## hydrogen interstitial at the Ti5Si3(0001)/Si0.5Ge0.5(111) interface, 1.88×10¹⁴ cm⁻²
r2SCAN results
remark: the contact is strongly strained; an idealized interface; this method failed its lab check
ΔE (main interface site → interstitial site in bulk Si0.5Ge0.5): 1.54 eV
relative energy of the interface interstitial (main interface site as zero): 0.00 eV
ΔE (main interface site → interstitial site in bulk Ti5Si3): -0.69 eV

## Te in place of As at the interface of Al0.5Ga0.5As on GaAs(001), 1.56×10¹⁴ per cm²
HSE06 results
energy difference ΔE (As site in the bulk-like region of GaAs minus main interfacial site): -0.01 eV
ΔE vs. main interface site (As site, 3rd atomic layer of GaAs): 0.00 eV
E(As site, 1st atomic layer of GaAs) − E(main interface site): 0.01 eV
energy difference ΔE (As site in the bulk-like region of Al0.5Ga0.5As minus main interfacial site): -0.01 eV

## aluminum substitutional impurity on the silicon site at the interface between SiO2 and 4H-SiC(0001), 1.74×10¹⁴ cm⁻²
r2SCAN results
remark: energies inside the insulator are largely the cost of charging the slab; an idealized interface; this method failed its lab check
substitutional site energy on the Si site in the interior of 4H-SiC, relative to the main interface site: 0.51 eV
E(Si site, 5th atomic layer of 4H-SiC) − E(main interface site): 0.50 eV
substitutional site energy on the silicon sublattice, third atomic layer of 4H-SiC, with the main interface site as zero: 0.30 eV
relative energy of the substitutional impurity on the Si site in the 1st atomic layer of 4H-SiC (main interface site = 0): 0.00 eV
energy difference ΔE (Si site in the bulk-like region of SiO2 minus main interfacial site): 1.50 eV

## nitrogen replacing silicon at the interface between Ti5Si3(0001) and Si(111), 1.95×10¹⁴ cm⁻²
r2SCAN results
remark: another sort of site lies lower; the contact is strongly strained; a lone dopant may differ; an idealized interface; this method failed its lab check
E(Si site, interior of Si) − E(main interface site): 4.18 eV
E(interstitial in Si interior) − E(main interface site): 3.90 eV
relative energy ΔE (Si site, Si atomic layer 6, main interface site = 0): 3.96 eV
site energy when replacing a host atom in the third silicon atomic layer, with the main interface site taken as zero: 3.58 eV
substitutional impurity energy in the first atomic plane of silicon, referenced to the principal interfacial site: 2.01 eV
solute energy relative to the main interface site (substituted for Si, second atomic layer on the Ti5Si3 side): 0.00 eV

## selenium occupying the germanium site at the interface of GaAs grown on (001)-oriented germanium, 1.55×10¹⁴ cm⁻²
r2SCAN results
E(Ge site, interior of Ge) − E(main interface site): 0.37 eV
substitutional impurity energy in the seventh atomic plane of germanium, referenced to the principal interface site: 0.36 eV
site energy when replacing a host atom in the third germanium atomic layer, with the main interface site taken as zero: 0.37 eV
site energy when replacing a host atom in the second germanium atomic layer, with the main interface site taken as zero: 0.00 eV

## Bi in place of Si at the interface of CoSi2(001) on Si(001), sevenfold, 1.69×10¹⁴ per cm²
HSE06 results
remark: the contact is strongly strained; an idealized interface; the same calculation in r2SCAN failed its lab check
E(Si site, interior of Si) − E(main interface site): 0.66 eV
site energy when replacing a host atom in the third silicon atomic layer, with the main interface site taken as zero: 0.00 eV
energy difference ΔE (Si site in the bulk-like region of CoSi2 minus main interfacial site): 1.71 eV

## C in place of Si at the interface of TiN(001) on Si(001), 1.35×10¹⁴ per cm²
r2SCAN results
remark: an idealized interface; this method failed its lab check
E(Si site, interior of Si) − E(main interface site): 0.90 eV
substitutional impurity energy in the seventh atomic plane of silicon, referenced to the principal interface site: 0.86 eV
site energy when replacing a host atom in the third silicon atomic layer, with the main interface site taken as zero: 0.42 eV
site energy when replacing a host atom in the second silicon atomic layer, with the main interface site taken as zero: 0.22 eV
substitutional impurity energy in the first atomic plane of silicon, referenced to the principal interfacial site: 0.00 eV

## phosphorus replacing germanium at the interface between TiGe2(010) and Ge(001), 1.24×10¹⁴ cm⁻²
HSE06 results
remark: the contact is strongly strained; an idealized interface; the same calculation in r2SCAN failed its lab check
E(Ge site, interior of Ge) − E(main interface site): 1.51 eV
site energy when replacing a host atom in the third germanium atomic layer, with the main interface site taken as zero: 0.61 eV
E(Ge site, 1st atomic layer of TiGe2) − E(main interface site): 0.00 eV
solute energy relative to the main interface site (substituted for Ge, second atomic layer on the TiGe2 side): 0.10 eV
energy difference ΔE (Ge site in the bulk-like region of TiGe2 minus main interfacial site): 0.45 eV